crystal, symmetry, theory, remark, result
Sr₃Mn₂O₇, "I4/mmm, #139", DFT-r2SCAN, -, unit-cell volume 291.0 Å³; number of atoms in the cell 24; volume per atom 12.12 Å³
CaCu₄As₂, "R3̄m, #166", BEEF-vdW, -, cell volume V (hexagonal axes) 350.0 Å³; number of atoms in the cell 21; volume per atom 16.67 Å³
InGa₃P₄, "R3m, #160", GFN1-xTB (tight binding), -, unit cell volume (hexagonal axes) 555.6 Å³; number of formula units Z 3
ZrS₃, "P2₁/m, #11", DFT (LDA), -, unit cell volume 156.9 Å³; number of atoms in the cell 8
CdSr₂IrO₅, "Immm, #71", DFT-PBEsol, -, unit cell volume (18 atoms) 258.8 Å³
NaCl-type CdSe, -, vdW-DF-C09, -, volume of the conventional unit cell (8 atoms) 180.6 Å³
Zr3Pd2Ni2P4, Pm, DFT-PBEsol, -, unit cell volume (Z = 1) 169.9 Å³; volume per atom 15.45 Å³
Ag₂Sn₃, "P3̄m1, #164", PET-OMat-S (machine-learned potential), doubtful: it relaxed to a cell whose proportions differ from the given one's by over 8%, unit cell volume 125.3 Å³; number of atoms in the cell 5; volume per atom 25.06 Å³
LaTlTe2, R-3m, MACE-MPA-0 (machine-learned potential), -, "volume of the conventional unit cell (hexagonal axes, 12 atoms) 467.0 Å³"
Ag₂AuSn, "F4̄3m, #216", DFT-PBEsol, -, unit-cell volume 295.2 Å³; number of formula units Z 4
InGa₃S₂Te₄, "P1, #1", PET-OMat-S (machine-learned potential), -, volume of the unit cell 315.7 Å³; number of formula units Z 1
YNbN₂Br₂, "P2/c, #13", r2SCAN+rVV10, -, cell volume V 262.3 Å³; number of atoms in the cell 12